DFT results

r²SCAN with HSE06 band edges predicts that Zn on Ga's site in defect chalcopyrite ZnGa2Se4 (I-4) (site 2b at 0 0 0.5, in the growth that favours it most) (remark: further charges may be stable) has an E_f(q = +1, E_F = E_VBM) of 1.50 eV, an E_f(q = 0, E_F = E_VBM) of 0.95 eV and an E_f(q = -1, E_F = E_VBM) of 1.44 eV.

HSE06 predicts that HfNb3P6O24 (R3, rhombohedral) has a maximum absolute site-projected moment within Nb spheres of 0.47 μ_B.

r²SCAN+U predicts that FeCuEuRaO5 (P4mm, tetragonal) has an energy separation to the next valence band of the same spin of 0.49 eV.

r²SCAN+U+rVV10 gives VLiCs2Cl6 (P-3m1, trigonal) a largest spin magnetic moment in an atom-centered sphere of 1.74 μ_B.

r2SCAN gives Cr3MoB4 (Imm2, orthorhombic) a magnetization M of 0.00 μ_B/atom.

r²SCAN+SOC gives CaTl2GeS4 (I-42m, tetragonal) a CBM effective mass of 0.55 m_e.

r²SCAN+rVV10 shifted to the HSE06 gap predicts that ZnPbCs2Br6 (Fm-3m, cubic) has a lowest photon energy with direct absorption coefficient α_dir ≥ 10 μm⁻¹ of 3.45 eV, an optical absorption coefficient for vertical transitions at a wavelength of 589 nm of 0.00 per μm and an ideal solar cell efficiency for a 0.5 μm thick absorber with direct absorption only of 1.1 %.

HSE06 predicts that ScP3O9 (Cc, monoclinic) has an optical dielectric constant of 2.53, an index of refraction of 1.59, a birefringence Δn of 0.021, a below-bandgap Fresnel reflectance of 0.052 and a high-frequency polarizability α_∞ of 13.9 Å³ per formula unit.